{"formula": "ordered Sr₀.₂₅Ca₀.₇₅Ag", "sg": "P4/mmm", "xc": "r²SCAN", "elastic stiffness constant C11 [GPa]": 60.8, "elastic stiffness constant C12 [GPa]": 22.7, "elastic stiffness constant C13 [GPa]": 28.9, "elastic stiffness constant C33 [GPa]": 54.5, "elastic stiffness constant C44 [GPa]": 16.4, "elastic stiffness constant C66 [GPa]": 13.5}
{"formula": "BiCu(PO4)2", "sg": "P21/m", "xc": "r²SCAN", "elastic stiffness constant C46 [GPa]": 6.0}
{"formula": "MoCr2Si", "sg": "Ama2", "xc": "r²SCAN", "elastic stiffness constant C11 [GPa]": 427, "elastic stiffness constant C12 [GPa]": 93.8, "elastic stiffness constant C13 [GPa]": 97.8, "elastic stiffness constant C22 [GPa]": 375, "elastic stiffness constant C23 [GPa]": 127, "elastic stiffness constant C33 [GPa]": 374}
{"formula": "Pd₄Au₃Sn₂", "sg": "C2/m", "xc": "r²SCAN", "elastic stiffness constant C11 [GPa]": 196, "elastic stiffness constant C12 [GPa]": 148, "elastic stiffness constant C13 [GPa]": 117, "elastic stiffness constant C22 [GPa]": 187, "elastic stiffness constant C23 [GPa]": 131, "elastic stiffness constant C33 [GPa]": 175}
{"formula": "AgS₄", "sg": "C2/m", "xc": "r2SCAN+rVV10", "elastic stiffness constant C44 [GPa]": 8.6, "elastic stiffness constant C55 [GPa]": 40.1, "elastic stiffness constant C66 [GPa]": 6.9, "elastic stiffness constant C15 [GPa]": -22.3, "elastic stiffness constant C25 [GPa]": -17.9, "elastic stiffness constant C35 [GPa]": -41.8}
{"formula": "BaRu3Sn6", "sg": "Cmcm", "xc": "r²SCAN", "elastic stiffness constant C44 [GPa]": 32.6, "elastic stiffness constant C55 [GPa]": 46.6, "elastic stiffness constant C66 [GPa]": 15.4}
{"formula": "Ga₂Se₂S", "sg": "Cc", "xc": "r²SCAN", "elastic stiffness constant C46 [GPa]": -0.6}
{"formula": "CaIrGaSn", "sg": "C2/m", "xc": "r²SCAN", "elastic stiffness constant C44 [GPa]": 69.7, "elastic stiffness constant C55 [GPa]": 42.8, "elastic stiffness constant C66 [GPa]": 31.5, "elastic stiffness constant C15 [GPa]": 4.2, "elastic stiffness constant C25 [GPa]": -0.4, "elastic stiffness constant C35 [GPa]": -4.1}
{"formula": "UIrSi", "sg": "Pnma", "xc": "r²SCAN", "elastic stiffness constant C44 [GPa]": 68.0, "elastic stiffness constant C55 [GPa]": 66.4, "elastic stiffness constant C66 [GPa]": 55.0}
{"formula": "La(SO4)Cl", "sg": "P21/c", "xc": "r²SCAN", "elastic stiffness constant C46 [GPa]": -5.1}
{"formula": "La3Sb2Se", "sg": "P-3m1", "xc": "r2SCAN+rVV10", "elastic stiffness constant C11 [GPa]": 107, "elastic stiffness constant C12 [GPa]": 32.9, "elastic stiffness constant C13 [GPa]": 47.8, "elastic stiffness constant C33 [GPa]": 89.5, "elastic stiffness constant C44 [GPa]": 53.0, "elastic stiffness constant C14 [GPa]": 21.1}
{"formula": "C₁₀H₁₄MnN₄O₈", "sg": "P1̄", "xc": "r2SCAN+rVV10", "elastic stiffness constant C24 [GPa]": -1.4, "elastic stiffness constant C25 [GPa]": -4.3, "elastic stiffness constant C26 [GPa]": -3.0, "elastic stiffness constant C34 [GPa]": -10.5, "elastic stiffness constant C35 [GPa]": -10.4, "elastic stiffness constant C36 [GPa]": 4.1}
{"formula": "potassium tricyanomethanide", "sg": "P1̄", "xc": "r²SCAN", "elastic stiffness constant C45 [GPa]": -0.4, "elastic stiffness constant C46 [GPa]": -2.2, "elastic stiffness constant C56 [GPa]": -0.6}
{"formula": "Ti₄VRu₃", "sg": "Pmmm", "xc": "r²SCAN", "elastic stiffness constant C44 [GPa]": 121, "elastic stiffness constant C55 [GPa]": 86.5, "elastic stiffness constant C66 [GPa]": 84.9}
{"formula": "Ta2PtSe4S2", "sg": "C2/m", "xc": "r2SCAN+rVV10", "elastic stiffness constant C46 [GPa]": -2.7}
{"formula": "Ba5MnN5", "sg": "C2/m", "xc": "r²SCAN", "elastic stiffness constant C11 [GPa]": 79.6, "elastic stiffness constant C12 [GPa]": 29.3, "elastic stiffness constant C13 [GPa]": 16.2, "elastic stiffness constant C22 [GPa]": 75.4, "elastic stiffness constant C23 [GPa]": 23.8, "elastic stiffness constant C33 [GPa]": 49.3}
{"formula": "Cu₃MnSe₂S₂", "sg": "C2", "xc": "r²SCAN", "elastic stiffness constant C46 [GPa]": -0.7}
{"formula": "Cr₂Rh₅Ir", "sg": "Amm2", "xc": "r²SCAN", "elastic stiffness constant C44 [GPa]": 143, "elastic stiffness constant C55 [GPa]": 86.0, "elastic stiffness constant C66 [GPa]": 81.1}
{"formula": "ZnInF5", "sg": "C2/c", "xc": "r²SCAN", "elastic stiffness constant C44 [GPa]": 32.0, "elastic stiffness constant C55 [GPa]": 60.3, "elastic stiffness constant C66 [GPa]": 19.4, "elastic stiffness constant C15 [GPa]": 56.6, "elastic stiffness constant C25 [GPa]": -24.0, "elastic stiffness constant C35 [GPa]": -15.6}
{"formula": "Mg₂PdZn₆", "sg": "C2/m", "xc": "r²SCAN", "elastic stiffness constant C11 [GPa]": 135, "elastic stiffness constant C12 [GPa]": 57.5, "elastic stiffness constant C13 [GPa]": 47.1, "elastic stiffness constant C22 [GPa]": 124, "elastic stiffness constant C23 [GPa]": 58.8, "elastic stiffness constant C33 [GPa]": 141}
{"formula": "TaMo2Si6", "sg": "C222", "xc": "r²SCAN", "elastic stiffness constant C44 [GPa]": 155, "elastic stiffness constant C55 [GPa]": 162, "elastic stiffness constant C66 [GPa]": 171}
{"formula": "Cs₂AuH", "sg": "Cmcm", "xc": "r2SCAN+rVV10", "elastic stiffness constant C44 [GPa]": 3.9, "elastic stiffness constant C55 [GPa]": 11.8, "elastic stiffness constant C66 [GPa]": 4.4}
{"formula": "Zr₄Al₂S", "sg": "C2/m", "xc": "r²SCAN", "elastic stiffness constant C44 [GPa]": 82.9, "elastic stiffness constant C55 [GPa]": 64.7, "elastic stiffness constant C66 [GPa]": 110, "elastic stiffness constant C15 [GPa]": 7.6, "elastic stiffness constant C25 [GPa]": 2.1, "elastic stiffness constant C35 [GPa]": -9.9}
{"formula": "Y₅In₂Si", "sg": "Pbam", "xc": "r²SCAN", "elastic stiffness constant C44 [GPa]": 49.5, "elastic stiffness constant C55 [GPa]": 54.8, "elastic stiffness constant C66 [GPa]": 27.4}
{"formula": "C7H6ClNO4S", "sg": "P-1", "xc": "r2SCAN+rVV10", "elastic stiffness constant C45 [GPa]": -0.3, "elastic stiffness constant C46 [GPa]": -1.5, "elastic stiffness constant C56 [GPa]": -4.6}
{"formula": "LuRu₄B₄", "sg": "I4₁/acd", "xc": "r²SCAN", "elastic stiffness constant C11 [GPa]": 427, "elastic stiffness constant C12 [GPa]": 172, "elastic stiffness constant C13 [GPa]": 187, "elastic stiffness constant C33 [GPa]": 414, "elastic stiffness constant C44 [GPa]": 111, "elastic stiffness constant C66 [GPa]": 92.3}
{"formula": "skutterudite PrOs₄P₁₂", "xc": "r²SCAN", "elastic stiffness constant C11 [GPa]": 348, "elastic stiffness constant C12 [GPa]": 107, "elastic stiffness constant C44 [GPa]": 121}
{"formula": "Eu₂O₂S", "sg": "P3̄m1", "xc": "r²SCAN", "elastic stiffness constant C11 [GPa]": 176, "elastic stiffness constant C12 [GPa]": 77.8, "elastic stiffness constant C13 [GPa]": 65.0, "elastic stiffness constant C33 [GPa]": 163, "elastic stiffness constant C44 [GPa]": 66.5, "elastic stiffness constant C14 [GPa]": -4.0}
{"formula": "Ba₃Rh₄Zn₂", "sg": "C2/m", "xc": "r²SCAN", "elastic stiffness constant C46 [GPa]": 3.1}
{"formula": "MnCoZn", "sg": "I4mm", "xc": "r²SCAN", "elastic stiffness constant C11 [GPa]": 181, "elastic stiffness constant C12 [GPa]": 112, "elastic stiffness constant C13 [GPa]": 108, "elastic stiffness constant C33 [GPa]": 159, "elastic stiffness constant C44 [GPa]": 124, "elastic stiffness constant C66 [GPa]": 130}
{"formula": "BaSr2", "sg": "Cmcm", "xc": "r²SCAN", "elastic stiffness constant C44 [GPa]": 6.2, "elastic stiffness constant C55 [GPa]": 6.0, "elastic stiffness constant C66 [GPa]": 6.5}
{"formula": "monoclinic LiYO₂", "xc": "r²SCAN", "elastic stiffness constant C46 [GPa]": -0.4}